First-principles data

We ran r²SCAN on Ag2Au5Cd [Immm, #71] and found that its cell volume V (16 atoms) is 283.0 Å³ and its volume per atom is 17.69 Å³.
When C2O4Pb [P-1, #2] is calculated with r²SCAN+rVV10, the conventional cell volume is 179.1 Å³ and the number of atoms in the cell is 14.
When Cl6LiTi2 [C2/m, #12] is calculated with r²SCAN+U, the cell volume is 414.7 Å³ and the number of formula units Z is 2.
When GeSiCSn [Cm] is calculated with PBEsol, the volume of the unit cell (24 atoms) is 425.8 Å³ and the volume per atom is 17.74 Å³.
When FeNbSb [F-43m, #216] is calculated with r²SCAN+rVV10, the cell volume V is 206.3 Å³, the number of formula units Z is 4 and the volume per atom is 17.19 Å³.
When Sn8Si7C [R3m] is calculated with PBEsol, the unit cell volume (hexagonal axes) is 1225 Å³ and the number of formula units Z is 3.
We ran HSE06 on BiAlO3 [R-3c] and found that its cell volume V (hexagonal axes, 30 atoms) is 320.1 Å³ and its volume per atom is 10.67 Å³.
We ran PBE on Fe2HO4Rb [Ama2, #40] and found that its unit cell volume is 490.2 Å³ and its number of formula units Z is 4.
We ran MACE-MPA-0 (machine-learned potential) on AlNbTi [Imm2, #44] and found that its unit cell volume (Z = 2) is 102.0 Å³ and its volume per atom is 17.00 Å³.
When BeCo2Si [Fm-3m, #225] is calculated with PET-OMat-S (machine-learned potential), the unit cell volume is 153.9 Å³ and the number of atoms in the cell is 16.
When GeLaTe3 [P-31m, #162] is calculated with r²SCAN+D3(BJ), the cell volume is 369.1 Å³, the number of atoms in the cell is 10 and the volume per atom is 36.91 Å³.
We ran PBEsol on ordered Ba0.5Sr0.5Au2 [P6/mmm, #191] and found that its cell volume V (6 atoms) is 154.9 Å³.
When Nb8Pd [Fmmm, #69] is calculated with SCAN+rVV10, the cell volume V (Z = 4) is 624.5 Å³.
When Ge2Si2VW [P4mm, #99] is calculated with r²SCAN, the unit-cell volume (6 atoms) is 83.29 Å³.
When Cd3MgO6Zn2 [Cm, #8] is calculated with MACE-MPA-0 (machine-learned potential), the volume of the unit cell (24 atoms) is 287.3 Å³ and the volume per atom is 11.97 Å³.
When CuFeO3Sr [P2/m, #10] is calculated with PBEsol, the cell volume V (Z = 2) is 164.3 Å³ and the volume per atom is 13.69 Å³.
When CsF6Mo [C2/m, #12] is calculated with PBE, the conventional cell volume is 328.0 Å³ and the number of formula units Z is 2.
When Ag2CdSe4Si [I-42m, #121] is calculated with PBEsol, the conventional cell volume is 399.3 Å³, the number of formula units Z is 2 and the volume per atom is 24.96 Å³.
When Ga2SnTi3 [Cmmm, #65] is calculated with r²SCAN, the cell volume is 200.5 Å³ and the number of atoms in the cell is 12.
We ran PBEsol on ZrHfRu [I4mm] and found that its unit cell volume is 109.3 Å³, its number of atoms in the cell is 6 and its volume per atom is 18.22 Å³.
When Al4CdO7 [C2/c, #15] is calculated with r²SCAN, the volume of the unit cell (Z = 4) is 584.2 Å³.
When As2YZr [R-3m, #166] is calculated with r²SCAN, the conventional cell volume (hexagonal axes) is 266.8 Å³, the number of formula units Z is 3 and the volume per atom is 22.23 Å³.
We ran SOGGA on Br2ClHNa4 [P2/m, #10] and found that its cell volume is 178.9 Å³ and its number of atoms in the cell is 8.
We ran r²SCAN on CaF6Ti [R-3, #148] and found that its cell volume (hexagonal axes, 24 atoms) is 400.8 Å³.
We ran PBE on CsNaF2 [P4/mmm] and found that its unit cell volume is 93.51 Å³ and its number of formula units Z is 1.
We ran mBEEF on Co2PSiY [I4mm, #107] and found that its volume of the unit cell (10 atoms) is 139.2 Å³.
When BeS2Zn [I-42d, #122] is calculated with SG4, the unit-cell volume is 262.4 Å³ and the number of formula units Z is 4.
When pyrite-type RuS2 is calculated with RPBE, the cell volume V (Z = 4) is 183.6 Å³.
We ran PBEsol on Zr8W [I4/mmm] and found that its cell volume (Z = 2) is 381.5 Å³.
We ran GFN1-xTB (tight binding) on GeSn3 [P-4m2, #115] and found that its unit-cell volume is 124.2 Å³, its number of formula units Z is 1 and its volume per atom is 31.05 Å³.
When NiSe6Ta2 [C2/m, #12] is calculated with r²SCAN+rVV10, the volume of the unit cell (Z = 2) is 393.2 Å³.
When Co5W [P-62m, #189] is calculated with r²SCAN, the conventional cell volume (Z = 1) is 67.92 Å³.